Calculated properties

r²SCAN+rVV10 predicts that Ba3Ge4Se in Pnma has a net moment of 0.00 μB/formula unit. r2SCAN meta-GGA predicts that CuPd2Fe in P4/mmm (remark: other calculations of this phase find no net moment) has a net moment of 3.8 μB/formula unit. r²SCAN+rVV10 predicts that SnAgCl7 in C2/m has a net moment of 0.00 μB/formula unit. HSE06 hybrid DFT predicts that PtSnV2S8 in P3m1 (remark: another spin order may be lower) has a net moment of 2.00 μB/formula unit. r2SCAN meta-GGA predicts that BP3N6 in P1 has a net moment of 0.00 μB/formula unit. GGA-PBEsol gives Au2NpSi2 in I4/mmm (remark: other calculations of this phase find no net moment) a net moment of 3.96 μB/formula unit. r²SCAN+rVV10 gives CdMgCu2Ag2Si2Te8 in P1 a net moment of 0.00 μB/formula unit. GGA-PBE predicts that tricobalt tetraselenide (Co3Se4) in C2/m has a net moment of 0.05 μB/formula unit. BEEF-vdW predicts that CoFe2Mn2 in Cm (remark: doubtful; another spin order may be lower) has a net moment of 5.10 μB/formula unit. revTPSS predicts that TaCuGa2 in P4/mmm has a net moment of 0.00 μB/formula unit. r²SCAN+rVV10 gives CdPt3Mg4 in Im-3m a net moment of 0.00 μB/formula unit. r2SCAN meta-GGA predicts that Mn2Y5C7 in Cmmm has a net moment of 0.00 μB/formula unit. DFT-LDA gives ScRh3 in Pm-3m a net moment of 0.00 μB/formula unit. GGA-PBE predicts that PbBeSiO4 in P63 has a net moment of 0.00 μB/formula unit. r²SCAN+rVV10 gives tetragonal PdO in P42/mmc a net moment of 0.00 μB/formula unit. r²SCAN+rVV10 gives La(CN2)Cl in P21/m a net moment of 0.00 μB/formula unit. r²SCAN+rVV10 gives zirconium disilicide (ZrSi2) in P6222 a net moment of 0.00 μB/formula unit. r²SCAN+rVV10 gives calcium hexafluorozirconate (CaZrF6) in R-3 a net moment of 0.00 μB/formula unit. revTPSS predicts that Tc2MoSi in Fm-3m has a net moment of 0.00 μB/formula unit. PBEsol+SOC predicts that nickel monoxide (NiO) in P3m1 (remark: another spin order may be lower) has a net moment of 1.77 μB/formula unit. r2SCAN meta-GGA gives K2SeS2 in P21 a net moment of 0.00 μB/formula unit. r²SCAN+rVV10 predicts that AlGa2Ge3As3O18 in P312 has a net moment of 0.00 μB/formula unit. GGA-PBE gives YCaB8 in Cmmm a net moment of 0.00 μB/formula unit. r2SCAN meta-GGA predicts that PdCuZn3 in Pnma has a net moment of 0.00 μB/formula unit.